Calculated properties

[rSCAN] PbCdTe2 (P3m1): conventional cell volume (4 atoms) = 164.2 Å³, volume per atom = 41.04 Å³
[PET-OMAD-S (machine-learned potential)] Sn2HgBi2 (P-1) (remark: doubtful: it relaxed to a cell whose proportions differ from the given one's by over 8%): cell volume V = 140.4 Å³, number of formula units Z = 1
[r²SCAN+rVV10] Cs2SrMgBi2 (Pmc21): unit cell volume = 468.5 Å³, number of formula units Z = 2, volume per atom = 39.04 Å³
[EAM (force field)] Cu3Pt (Fm-3m): cell volume V (Z = 4) = 192.4 Å³
[DFT (PBEsol)] Hf5Os4Co (P4/mmm): unit cell volume = 164.4 Å³, number of atoms in the cell = 10
[r2SCAN meta-GGA] Cu3AgAl3 (R3): unit cell volume (hexagonal axes, Z = 3) = 288.2 Å³
[PET-OMAD-S (machine-learned potential)] Li2Zn2PN (P-4m2): unit cell volume = 73.99 Å³, number of atoms in the cell = 6, volume per atom = 12.33 Å³
[PET-MAD-S 1.6 (machine-learned potential)] β-tellurium trioxide: cell volume V (hexagonal axes, Z = 6) = 277.3 Å³
[MACE-MPA-0 (machine-learned potential)] MgZnO2 (P3m1): volume of the unit cell = 49.04 Å³, number of formula units Z = 1
[SevenNet-l3i5+D3(BJ) (machine-learned potential)] lanthanum tantalate (I4_1/a): cell volume (Z = 4) = 337.4 Å³
[r2SCAN meta-GGA] InAlO3 (R-3): conventional cell volume (hexagonal axes, Z = 6) = 315.2 Å³, volume per atom = 10.51 Å³
[PBEsol0] CdCN2 (R-3m): conventional cell volume (hexagonal axes, Z = 3) = 155.5 Å³, volume per atom = 12.96 Å³
[SevenNet-0 (machine-learned potential)] PZT 50/50 (P4/mmm): unit cell volume (10 atoms) = 137.0 Å³, volume per atom = 13.70 Å³
[MACE-MPA-0 (machine-learned potential)] Ca7As3O2 (I4/mmm): unit-cell volume = 536.2 Å³, number of formula units Z = 2
[GFN1-xTB (tight binding)] WSSe (P3m1): conventional cell volume (12 atoms) = 213.9 Å³
[HSE06 hybrid DFT] In2GaBSb2P2 (Pmm2): volume of the conventional unit cell = 194.1 Å³, number of formula units Z = 1, volume per atom = 24.26 Å³